Simulation summary

Crystal, Symmetry, Case, Theory, V/N [Å^3/atom]
Ir8Ni, I4/mmm, -1.5% uniaxial strain along [100], PBEsol, 13.6